PbSnS2 (lead tin sulfide) in Pmc2_1 by r2SCAN+rVV10 -> electron effective mass for density of states calculations 0.40 m0, m*_DOS,h 0.66 m0, smallest splitting between the lowest and next conduction bands near the conduction band minimum 0.69 eV, smallest principal value of the conduction-band effective mass tensor 0.19 m0, electron effective mass in the heaviest direction 0.43 m0, splitting between the spin-up and spin-down conduction band minima 0.00 eV